Simulation summary

triclinic V3Ba2F12 (P-1) / r2SCAN+U / elastic constant (C44) 34.0 GPa / elastic constant (C55) 35.7 GPa / elastic constant (C66) 28.5 GPa / elastic constant (C14) -7.1 GPa / elastic constant (C15) -5.9 GPa / elastic constant (C16) 6.0 GPa